1. CdZnSSe (P-4m2, no. 115): DFT (PBEsol) unit-cell volume (8 atoms) 187.2 Å³
2. H4AsF (P63mc, no. 186): DFT (PBE) conventional cell volume 322.3 Å³, number of formula units Z 2
3. Co21Ge2B6 (Fm-3m, no. 225): DFT (PBEsol) unit cell volume (Z = 4) 1095 Å³
4. BaSrTi2O6 (R3m): r2SCAN+D3(BJ)-ATM unit cell volume (hexagonal axes, 30 atoms) 371.3 Å³, volume per atom 12.38 Å³
5. In2GaP3 (Imm2, no. 44): DFT (PBEsol) volume of the unit cell (12 atoms) 282.1 Å³
6. NaAgAl2O4 (Pc): r2SCAN+rVV10 cell volume (Z = 2) 198.4 Å³, volume per atom 12.40 Å³
7. C6H14O (C2/m, no. 12): r2SCAN+rVV10 unit cell volume 639.2 Å³, number of formula units Z 4
8. LiFeCr2O6 (R3, no. 146): r2SCAN+U unit cell volume (hexagonal axes, 30 atoms) 280.5 Å³
9. Mo3AlGe3Si2 (C2, no. 5): DFT (r2SCAN) unit-cell volume (Z = 2) 259.9 Å³
10. ZrNiSi2 (Pmn21, no. 31): MACE-MPA-0 (machine-learned potential) volume of the conventional unit cell (8 atoms) 114.3 Å³
11. Be2GePbP4 (I-4, no. 82): GAM conventional cell volume 311.4 Å³, number of atoms in the cell 16
12. cubic double perovskite MgSr2TeO6 (Fm-3m, no. 225): SevenNet-l3i5 (machine-learned potential) unit cell volume 514.9 Å³, number of atoms in the cell 40, volume per atom 12.87 Å³